Calculated properties

[r2SCAN+D4] monoclinic SbSeTe (C2/m, No. 12): crystallographic density D_x = 5.90 g/cm^3, E_hull (compound itself excluded from the hull) = 48 meV/atom
[r2SCAN] Be2GeSiAs4 (I-4): effective hole mass parallel to the ab plane = 0.33 m₀, hole effective mass along c = 0.35 m₀